DFT results

## V₃Rh₄Ge [P2₁]
r2SCAN results
total magnetic moment per atom: 0.00 μB/atom

## La₂YPt₂AgIn₃ [Amm2]
r2SCAN results
hyperbolic bandwidth: 0.00 eV
mean imaginary part of the interband dielectric function from 800 to 2500 nm: 31

## CdTe/Mg₀.₈₁₂₅Hg₀.₁₈₇₅Te heterojunction, strained to CdTe (001)
HSE06 + spin-orbit coupling results
barrier height for electrons going from the first layer to the second layer: 0.344 eV
barrier height for holes going from the first layer to the second layer: 0.399 eV
calculated bandgap of the first layer: 1.266 eV
calculated bandgap of the second layer: 2.010 eV

## RuIn₃ [P4₂/mnm], In(3d) photoemission peak, reference: indium, in space group 139
r2SCAN results
BE relative to the VBM: 443.72 eV
XPS binding energy shift: -0.18 eV
initial-state contribution to the binding energy shift: -0.44 eV
final-state relaxation component of ΔBE: 0.27 eV

## ordered AgIn₀.₅Ga₀.₅TeSe [C2]
HSE06 results
calculated direct gap Eg^dir: 1.12 eV

## LaMgIn₄O₈ [R3m]
r2SCAN results
volume per atom: 14.2 Å^3/atom

## CrZrSbO₆ [P4₂nm], at 600 K
r2SCAN+U results
median free path of the heat carriers: 25 nm
thermal-conductivity-weighted median phonon group velocity: 3.9 km/s
median lifetime of the phonons responsible for heat conduction: 6.0 ps

## TaRu₅Si₄ [P4/mmm], +0.75% biaxial strain in the (110) plane
r2SCAN results
electronic density of states near the Fermi level (within about 0.2 eV): 0.351 states/eV per atom
mean in-plane stress σ∥ (positive = tensile): 2.810 GPa

## Ni₄AgIn [F4̄3m]
r2SCAN results
unscreened free-carrier plasma energy ħω_p: 5.37 eV
energy of the lowest plasmon mode: 10.92 eV
LSPR quality factor −ε′/ε″ (λ = 633 nm): 0.63
solar absorptance αs (opaque): 32 %
visible light transmittance of a 10 nm film: 29 %
mean imaginary part of the interband dielectric function from 800 to 2500 nm: 36

## ordered Ba₂Sn₀.₅Si₀.₅O₄ [Pm]
PBEsol results
volume per atom: 18.2 Å^3/atom

## ordered MnCoNiSn₀.₅Ge₀.₅ [R3̄m]
r2SCAN results
heat of formation: -0.24 eV/atom

## CsRbZnSe [F4̄3m], on the lattice of CsRbZnTe
PBEsol results
softest optical mode frequency at q = 0 (negative if unstable): 28.08 cm-1
ε∞ (isotropic average): 6.284
mean long-wavelength refractive index: 2.507
birefringence (ne − no): 0.000

## H5BNCl [Cmc21]
r2SCAN+rVV10 results
total magnetic moment per atom: 0.00 μB/atom

## MgRh₃B₂ [P6/mmm]
r2SCAN results
number of electrons in occupied 4d states per Rh atom: 8.3
normalized first moment of the occupied Rh 4d projected density of states about EF: -3.28 eV
number of electrons in occupied 2p states per B atom: 2.4
normalized first moment of the occupied B 2p projected density of states about EF: -4.68 eV

## orthorhombic FeAs₂(010) covered by hexagonal BaAl₂O₄(101̄0)
r2SCAN+rVV10 with HSE06 band edges results
barrier height for holes going from the film to the substrate: -2.26 eV
barrier height for electrons going from the substrate to the film: 2.05 eV

## RbBeScSe₃ [Cmcm]
r2SCAN+rVV10 shifted to the HSE06 gap results
calculated blueshift of the absorption onset from the bandgap: 0.09 eV
direct absorption edge (α = 10 μm⁻¹): 3.12 eV
direct-transition absorption coefficient α(589 nm): 0.00 per μm
ideal solar cell efficiency for a 0.5 μm thick absorber with direct absorption only: 10.3 %